Calculations on monoclinic AgBi$_2$Te$_4$ in Cm with r2SCAN+rVV10 yield a ΔE$_f$ of -0.19 eV per atom.
With PBEsol, we obtain for ZnSnWO6 in P-31c an a of 5.082 angstrom, a c lattice constant of 9.045 angstrom, a density ρ of 7.617 g/cc, a mean nearest-neighbor separation of 1.960 angstrom and an average distance between Sn and its 6 nearest neighbours of 2.078 angstrom.
Calculations on Y3Mg3Ag2Zn in P-62m with r2SCAN yield an atomic volume of 23.2 Å3/atom.
With r2SCAN, we obtain for tetragonal ScZrAl in P4/nmm a bulk modulus of 84.4 GPa.
Calculations on orthorhombic CaLaAgTe$_2$Se in Cmcm with r2SCAN+rVV10 yield an electric field gradient (EFG) V$_{zz}$ at selenium nuclei of -11.3 ×10²¹ V/m² and a η of the EFG at Se of 0.85.
With r2SCAN+rVV10 with HSE06 band edges, we obtain for TaC(100) (Fm$\bar{3}$m)/HfS$_2$(0001) (P$\bar{3}$m1) (remark: this method failed a lab check: a barrier's change between two metals on one substrate) an n-type Schottky barrier height of 0.22 eV and a p-type Schottky barrier height of 1.63 eV.
Calculations on monoclinic AgZn$_2$In in Cm with r2SCAN yield an atomic volume of 18.1 Å3/atom.
Calculations on tetragonal PdAu$_2$Zn in P4/mmm with r2SCAN yield a C11 of 208 GPa, a C12 of 129 GPa, a C13 of 135 GPa, a C33 of 204 GPa, a C44 of 71.4 GPa and a C66 of 52.2 GPa.
Calculations on monoclinic Tl$_2$CdUS$_4$ in P2/m with r2SCAN+rVV10 yield a ΔE$_f$ of -1.04 eV per atom.
Calculations on the (101) face of tetragonal Ba$_2$RhN$_2$ in I4/mmm (Ba termination above N) with r2SCAN yield a workfunction of 1.56 eV.
Calculations on orthorhombic KPtSn$_2$ in Cmcm with r2SCAN yield an atomic volume of 27.0 Å3/atom.
Calculations on interstitial K in KBiS2 in R-3m with r2SCAN+rVV10 with HSE06 band edges yield a transition level ε(+/0) measured from the VBM of 2.13 eV and a transition level ε(+/0) measured down from the CBM of 0.00 eV.
Calculations on a free-standing 2D crystal of MnNiS$_4$ with PBEsol yield a DOS near E$_F$ (about ±0.4 eV) of 0.360 states/eV per atom, a spin polarization around the Fermi energy of -20.11 % and a maximum local spin moment of 2.579 Bohr magnetons.
Calculations on orthorhombic MnIn$_2$F$_5$ in Pbcn with r2SCAN+U yield a F 2p PDOS per atom integrated over occupied states of 5.6 and a band center ε_2p − E$_F$ of occupied F states of -6.52 eV.
With r2SCAN with spin–orbit coupling, we obtain for Rb2Zn2SnTe4 in C2/m a SOC-induced valence-band spin splitting of 0.00 meV, a k-linear spin-splitting coefficient of the valence band of 0.00 eV Å, a magnitude of the conduction-band spin splitting of 0.00 meV and a spin-splitting coefficient α for conduction electrons of 0.00 eV Å.
With r2SCAN, we obtain for Ti4GaSi in P4/mcc a ΔE$_f$ of -0.54 eV per atom.